Crystal, Space group, Case, Theory, Maximum S²σ/τ at 300 K [×10¹⁰ W/(m K² s)], Maximum S²σ/τ at 600 K [×10¹⁰ W/(m K² s)], Maximum S²σ/τ at 900 K [×10¹⁰ W/(m K² s)]
Al10Si2O19, "Pm, no. 6", CB electrons, r2SCAN with spin–orbit coupling, 3.2, 6.9, 10